DFT results

1. NaYb2F7 (Cmm2): r2SCAN sodium electric field gradient (V_zz) 2.70 ×10²¹ V/m², quadrupole asymmetry parameter for sodium 0.53, absolute value of eQV_zz/h at the sodium nucleus 6.78 MHz, highest ν_NQR(Na) 3.54 MHz
2. Hf3Ga5 (Cmcm): r2SCAN unscreened Drude plasma energy 3.36 eV, unscreened plasma energy (minimum over polarisation directions) 3.20 eV, lowest bulk plasmon energy 15.77 eV, opaque-surface solar absorptance α_sol 45 %, T_lum (film thickness 10 nm) 21 %, bandwidth of hyperbolic dispersion 0.00 eV